hexagonal CuY3SiS7 in P63, point defect H_i, in the growth regime where the defect forms most readily by r2SCAN with HSE06 band edges (remark: further charges may be stable) -> formation energy with Fermi level at valence band top (charge +1) 0.56 eV, formation energy with Fermi level at valence band top (charge -1) 3.50 eV
tetragonal Li4NI in P4/nmm by optB88-vdW -> hole mass (harmonic mean over directions) 1.064 m_e